Sc6CuP2 in P-62m, #189 by r²SCAN -> total magnetic moment 5.5 μB/formula unit
Ag3CrTi3S8 in R-3m by r²SCAN -> total magnetic moment 1.00 μB/formula unit
TiV7O16 in P1, #1 by HSE (remark: another spin order may be lower) -> total magnetic moment 7.00 μB/formula unit
LiCa4Sb2N in I-4m2, #119 by r²SCAN -> total magnetic moment 0.00 μB/formula unit
HfMnAu4 in P4/mmm by vdW-DF -> total magnetic moment 4.04 μB/formula unit
Na3Mn2ZnP3 in P3m1, #156 by r2SCAN+rVV10 -> total magnetic moment 0.02 μB/formula unit
BiNiIO6 in P-31c, #163 by r²SCAN -> total magnetic moment 0.00 μB/formula unit
FeI2 in P-3m1, #164 by vdW-DF3-opt2 (remark: in its own antiferromagnetic order) -> total magnetic moment 0.00 μB/formula unit
CsBiMgSe3 in P2_1/m, #11 by r2SCANh -> total magnetic moment 0.00 μB/formula unit
FeCo3 in P-6m2, #187 by GGA-PBE -> total magnetic moment 7.31 μB/formula unit
Y8Sc in I4/mmm, #139 by r²SCAN -> total magnetic moment 0.00 μB/formula unit
SrPd6As4 in P-6m2, #187 by r²SCAN -> total magnetic moment 0.00 μB/formula unit
PbNi2F6 in P-31m, #162 by r²SCAN (remark: other calculations of this phase find no net moment) -> total magnetic moment 4.00 μB/formula unit
CoNiSi2 in Pmm2, #25 by LDA -> total magnetic moment 0.07 μB/formula unit
Cd2SiO4 in Fddd by r²SCAN -> total magnetic moment 0.00 μB/formula unit
CsK2Fe3(P2O7)2Cl in P-1, #2 by r2SCAN+U -> total magnetic moment 0.00 μB/formula unit